formula	symmetry	method	result	observed
RbAgH2F4	I222	r²SCAN shifted to the HSE06 gap	refractive index n along [100] at λ = 589 nm 1.48; index of refraction for b-polarized light (589 nm) 1.47; refractive index n in the crystallographic c direction at λ = 589 nm 1.46	-
AuBi3O6	Cmc2_1	r²SCAN shifted to the HSE06 gap	refractive index n along [100] at λ = 589 nm 2.65; index of refraction for b-polarized light (589 nm) 2.46; refractive index n in the crystallographic c direction at λ = 589 nm 2.39	-
NpHgLiO5	C2/c	r²SCAN shifted to the HSE06 gap	index of refraction for b-polarized light (589 nm) 2.17; refractive index at 589 nm in a direction 3° from the a axis 2.27; refractive index n for 589 nm light polarised almost normal to the a–b plane 2.34	-
KI2	C2/m	r²SCAN+rVV10 shifted to the HSE06 gap	refractive index at 589 nm at 25° to the c axis 1.75; index of refraction for b-polarized light (589 nm) 1.76; refractive index at 589 nm in a direction 19° from the a axis 4.23	-
HgCu2SiS4	Pmn2_1	r²SCAN shifted to the HSE06 gap	refractive index n along [100] at λ = 589 nm 2.91; index of refraction for b-polarized light (589 nm) 2.83; refractive index n in the crystallographic c direction at λ = 589 nm 3.03	-
BaPt(CN)4·4H2O	C2/c	r²SCAN+rVV10 shifted to the HSE06 gap	refractive index at 589 nm nearly normal to the bc plane 1.83; index of refraction for b-polarized light (589 nm) 1.85; refractive index at 589 nm at 7° to the c axis 3.93	refractive index 1.6704 (monoclinic, yellow, at 589.6 nm)
C16H14CdN4O2Se2	P2_1/c	r²SCAN+rVV10 shifted to the HSE06 gap	refractive index at 589 nm at 31° to the c axis 1.65; index of refraction for b-polarized light (589 nm) 1.81; refractive index at 589 nm in a direction 34° from the a axis 2.10	-
brownmillerite Fe2Sr2O5	Pbcm	r²SCAN+U shifted to the HSE06 gap	refractive index n along [100] at λ = 589 nm 2.10; index of refraction for b-polarized light (589 nm) 2.10; refractive index n in the crystallographic c direction at λ = 589 nm 2.15	-
HgBi4SeS6	C2/m	r²SCAN shifted to the HSE06 gap + spin-orbit coupling	refractive index at 589 nm at 24° to the c axis 4.20; index of refraction for b-polarized light (589 nm) 4.61; refractive index at 589 nm in a direction 40° from the a axis 4.49	-
ZnKSeF	P6_3mc	r²SCAN shifted to the HSE06 gap	ordinary index n_o at 589 nm (E ⊥ c) 2.15; refractive index n in the crystallographic c direction at λ = 589 nm 1.78	-
C16H12O	P-1	r²SCAN+rVV10 shifted to the HSE06 gap	refractive index n at 57° from [010] (λ = 589 nm) 1.67; refractive index at 589 nm at 41° to the c axis 1.86; refractive index at 589 nm in a direction 24° from the a axis 2.14	-
Ag2Nb4O19Se4	P-1	r²SCAN shifted to the HSE06 gap	refractive index n at 33° from [010] (λ = 589 nm) 2.08; refractive index at 589 nm in a direction 38° from the a axis 2.13; refractive index at 589 nm at 30° to the c axis 2.15	-
Ba2TlNaBr6	R3	r²SCAN+rVV10 shifted to the HSE06 gap	ordinary index n_o at 589 nm (E ⊥ c) 1.84; refractive index n in the crystallographic c direction at λ = 589 nm 1.81	-
MnMgAg2Cl6	R3	r²SCAN+U shifted to the HSE06 gap	ordinary index n_o at 589 nm (E ⊥ c) 1.90; refractive index n in the crystallographic c direction at λ = 589 nm 1.86	-
C9H16ClCuNO8	P-1	r²SCAN+rVV10 shifted to the HSE06 gap	refractive index at 589 nm in a direction 32° from the a axis 1.55; refractive index at 589 nm at 32° to the c axis 1.61; refractive index n at 58° from [010] (λ = 589 nm) 1.68	-
FrHS2O6F2	C2/c	r²SCAN shifted to the HSE06 gap	index of refraction for b-polarized light (589 nm) 1.50; refractive index at 589 nm nearly normal to the bc plane 1.50; refractive index at 589 nm at 6° to the c axis 1.54	-
C20H28Br2N8	P-1	r²SCAN+rVV10 shifted to the HSE06 gap	refractive index at 589 nm in a direction 41° from the a axis 1.60; refractive index n at 25° from [010] (λ = 589 nm) 1.81; refractive index at 589 nm in a direction 49° from the a axis 2.00	-
TlCsSiS3	P-1	r²SCAN+rVV10 shifted to the HSE06 gap	refractive index at 589 nm in a direction 10° from the a axis 2.22; refractive index n at 21° from [010] (λ = 589 nm) 2.24; refractive index at 589 nm at 24° to the c axis 2.39	-
Pd3MgLi2O8	R-3m	r²SCAN shifted to the HSE06 gap	ordinary index n_o at 589 nm (E ⊥ c) 2.62; refractive index n in the crystallographic c direction at λ = 589 nm 2.42	-
FeGeF4	Pmn2_1	r²SCAN+U shifted to the HSE06 gap	refractive index n along [100] at λ = 589 nm 1.67; index of refraction for b-polarized light (589 nm) 1.68; refractive index n in the crystallographic c direction at λ = 589 nm 1.69	-
UCsO3Cl	P2_1/m	r²SCAN shifted to the HSE06 gap + spin-orbit coupling	refractive index at 589 nm at 26° to the c axis 1.81; refractive index at 589 nm in a direction 11° from the a axis 1.84; index of refraction for b-polarized light (589 nm) 1.91	-
CoTl3Na3F8	R-3m	r²SCAN+U shifted to the HSE06 gap	ordinary index n_o at 589 nm (E ⊥ c) 1.95; refractive index n in the crystallographic c direction at λ = 589 nm 1.75	-
C14H18ClNO3	P-1	r²SCAN+rVV10 shifted to the HSE06 gap	refractive index at 589 nm in a direction 41° from the a axis 1.54; refractive index n at 50° from [010] (λ = 589 nm) 1.73; refractive index at 589 nm at 25° to the c axis 1.86	-
VAl2O5	Cmcm	r²SCAN+U shifted to the HSE06 gap	refractive index n along [100] at λ = 589 nm 2.05; index of refraction for b-polarized light (589 nm) 2.01; refractive index n in the crystallographic c direction at λ = 589 nm 2.06	-
K3H2Br	P-3m1	r²SCAN+rVV10 shifted to the HSE06 gap	ordinary index n_o at 589 nm (E ⊥ c) 1.64; refractive index n in the crystallographic c direction at λ = 589 nm 1.65	-
Li2HgO2	I4/mmm	r²SCAN shifted to the HSE06 gap	ordinary index n_o at 589 nm (E ⊥ c) 2.12; refractive index n in the crystallographic c direction at λ = 589 nm 2.56	-
C15H10F6S2	P-1	r²SCAN+rVV10 shifted to the HSE06 gap	refractive index at 589 nm at 30° to the c axis 1.66; refractive index at 589 nm in a direction 8° from the a axis 1.83; refractive index n at 21° from [010] (λ = 589 nm) 1.89	-
Cd2HgO2Cl2	C2/m	r²SCAN shifted to the HSE06 gap	index of refraction for b-polarized light (589 nm) 1.99; refractive index n for 589 nm light polarised almost normal to the a–b plane 2.00; refractive index at 589 nm in a direction 9° from the a axis 2.13	-
BaSrAg2S2F2	P4mm	r²SCAN shifted to the HSE06 gap	ordinary index n_o at 589 nm (E ⊥ c) 2.35; refractive index n in the crystallographic c direction at λ = 589 nm 2.29	-
Ca2MnTcN4	Pmmn	r²SCAN shifted to the HSE06 gap	refractive index n along [100] at λ = 589 nm 2.68; index of refraction for b-polarized light (589 nm) 3.76; refractive index n in the crystallographic c direction at λ = 589 nm 3.32	-
CoLiBr3	Ama2	r²SCAN+U+rVV10 shifted to the HSE06 gap	refractive index n along [100] at λ = 589 nm 1.83; index of refraction for b-polarized light (589 nm) 1.81; refractive index n in the crystallographic c direction at λ = 589 nm 1.86	-
PbBaK2F8	P2/m	r²SCAN shifted to the HSE06 gap	refractive index at 589 nm at 39° to the c axis 1.49; index of refraction for b-polarized light (589 nm) 1.52; refractive index at 589 nm in a direction 45° from the a axis 1.53	-